{"formula": "rhombohedral ordered Sn0.5Ge0.5Te", "sg": "No. 166", "case": "negative charge carriers (e⁻)", "xc": "HSE06+SOC", "S (300 K, doping 1e+18 cm⁻³) [μV K⁻¹]": -296, "S (300 K, doping 1e+19 cm⁻³) [μV K⁻¹]": -156, "S (300 K, doping 1e+20 cm⁻³) [μV K⁻¹]": -98, "S (300 K, doping 1e+21 cm⁻³) [μV K⁻¹]": -68}
{"formula": "monoclinic C12H9ClN4Pt", "sg": "No. 15", "xc": "r2SCAN+rVV10", "electron effective mass m* along a direction tilted 3° from the reciprocal axis a* [mₑ]": 1.9, "conduction-band effective mass at 3° from the c axis [mₑ]": 5.0}